Calculated properties

Calculations on Ba4AsI5 in C2/m, No. 12 with GGA-PBEsol yield a lowest ω_opt(Γ) (< 0 if imaginary) of 15.65 1/cm.

Calculations on a vacancy on the O sublattice in Bi14Mo5O36 in C2, No. 5 (site 4c at 0.12 0.78 0.02) with r2SCAN with HSE06 band edges (remark: further charges may be stable) yield a ZPL (h⁺ capture at q = +1) of 2.60 eV, a Franck–Condon shift for hole capture at charge +1 of 0.55 eV, a ⟨ħω⟩ (h⁺ capture, initial q = +1) of 76 meV, a classical NMP hole-capture barrier (initial charge state +1) of 1.89 eV, an emission maximum assuming radiative hole capture by a center of charge +1 of 2.05 eV and an emission linewidth at room temperature for hole capture by the +1 charge state of 0.51 eV.

With r2SCAN+rVV10 with HSE06 band edges, we obtain for TiO2 (112) [I41/amd] on cubic SrTiO3 (100) a valence band offset of TiO2 with respect to SrTiO3 of -0.33 eV and a conduction band offset of TiO2 with respect to SrTiO3 of -0.08 eV. Experimentally, the interface of SrTiO3 with TiO2 (anatase) has a valence band offset of 0.2 eV (TiO2's edge is the higher).

With r2SCAN meta-GGA, we obtain for Ta4NiGa in I422 an enthalpy of formation of -0.25 eV/atom.

Calculations on SrRhPdGe2 in P4/nmm, No. 129 with r2SCAN meta-GGA yield an enthalpy of formation of -0.76 eV/atom.

Calculations on Sc6Fe2Tl in Immm, No. 71 with r2SCAN meta-GGA yield a highest magnetic moment on any atom of 2.20 μ_B, a volume magnetization μ0M of 0.07 T, a magnitude of the spin polarisation P at the Fermi energy of 6 % and an energy of the lowest non-ferromagnetic order relative to the ferromagnetic state of 17 meV per magnetic atom.

Calculations on RbAlTe2 in I4/mcm, No. 140 with r2SCAN+rVV10 yield a distance to the convex hull of 0.0 meV atom⁻¹, an E_coh per atom of 3.36 eV/atom, a volumetric mass density of 4.53 g/cm^3 and a formation enthalpy with spin-orbit coupling of -0.955 eV/atom.

With r2SCAN meta-GGA, we obtain for Ba5SrPd4 in C2/m, No. 12 a Ba 5d PDOS at EF (states/eV/Ba atom) of 0.53, a Sr 4d PDOS at EF (states/eV/Sr atom) of 0.25 and a Pd 4d PDOS at EF (states/eV/Pd atom) of 0.032.

Calculations on Ra3Tc2O8 in R-3m, No. 166 with r2SCAN meta-GGA yield a magnetic moment per atom of 0.00 Bohr magnetons per atom.

Calculations on positive charge carriers (holes) in Sr3Mg2Cu2Sb4 in P-3m1, No. 164 with r2SCAN with spin–orbit coupling (remark: The undoped crystal's own electrons and holes change the coefficient by 10 μV/K or more up to 10¹⁸ per cm³ at 600 K and up to 10¹⁹ at 900 K, and the second set's often at heavier doping and lower temperature too. Those values hang on the gap, and on giving electrons and holes the same relaxation time. r2SCAN usually makes a gap too narrow. HSE06 gives these bands a gap of 0.60 eV) yield a maximum power factor divided by relaxation time at 600 K with a Seebeck coefficient magnitude of at least 100 μV/K of 5.9 ×10¹⁰ W/(m K² s) and a maximum power factor divided by relaxation time at 900 K with a Seebeck coefficient magnitude of at least 100 μV/K of 13 ×10¹⁰ W/(m K² s).

Calculations on MgAu6Zn6 in P6/mmm, No. 191 with r2SCAN meta-GGA yield a DOS(EF) of 0.26 per eV per atom.

Calculations on CdAl4P4Se in R3m, No. 160 with r2SCAN meta-GGA yield a shortest Al–P distance of 2.38 Å, a shortest Al–Se distance of 2.39 Å and a shortest Cd–P distance of 2.49 Å.

Calculations on Sr2CuRhO6 in I4/m with r2SCAN meta-GGA yield a Sr 4d PDOS at EF (states/eV/Sr atom) of 0.029, a Cu 3d PDOS at EF (states/eV/Cu atom) of 0.34, a Rh 4d PDOS at EF (states/eV/Rh atom) of 0.68 and an O 2p PDOS at EF (states/eV/O atom) of 0.14.

Calculations on La2CuCrO6 in P-1, No. 2 with r2SCAN+U yield an atomic volume of 11.9 Å^3/atom.

With r2SCAN meta-GGA, we obtain for Sc3Ti4N8 in I4/mmm, No. 139 a bulk modulus of 234 GPa.

Calculations on Y2ZrCu in P4/mmm, No. 123 with r2SCAN meta-GGA yield an average Bader volume of Y of 18.7 Å3, an average Bader volume of Zr of 33.9 Å3 and an average Bader volume of Cu of 25.1 Å3.

Calculations on NaSmSe2 in R-3m, No. 166 with r2SCAN+rVV10 (remark: 4f levels left out) yield a computed minimum direct band gap of 2.92 eV.

With r2SCAN meta-GGA, we obtain for HoCuPb (10-10) in P63mc, No. 186 (outermost layer CuPb, subsurface 2 Ho) a surface energy per unit area of 1.43 J/m².

With HSE06 hybrid DFT, we obtain for the (100) surface of Ca4GeSe5 in I4 (ending in CaSe over CaSe and CaSe, from the bulk band edges) a surface electron affinity χ of 1.94 eV.

Calculations on Ge5As2Te8 in C2/m with r2SCAN+rVV10 yield a ρλ along the worst axis of 52.2 ×10⁻¹⁶ Ω m².

Calculations on C12H10Br2CdN4S4 in P21212 with r2SCAN+rVV10 shifted to the HSE06 gap yield a refractive index na at 589 nm of 1.89, a nb(589 nm) of 2.11 and a c-axis refractive index at 589 nm of 1.96.

Calculations on La5Pt2O12 in C2/m, No. 12 with r2SCAN meta-GGA yield a bulk modulus of 137 GPa.

With HSE06 hybrid DFT, we obtain for GaTiTaO6 in P42nm, No. 102 a computed minimum direct band gap of 3.51 eV, a computed SOC-corrected band gap of 3.51 eV and a computed lowest direct bandgap including spin-orbit interaction of 3.51 eV.

With r2SCAN meta-GGA, we obtain for PdPtAl2 in Fm-3m a Re εr at 633 nm wavelength of -7.2 and an optical dielectric constant (imaginary part, 633 nm) of 2.4.